tetragonal CeFeSi (space group #129) by PW91 -> magnetic moment per formula unit 0.00 μB